Calculated properties

- VReSb4 (space group Cm): r2SCAN meta-GGA average distance from the Re site to its 9 nearest neighbors 2.861 Å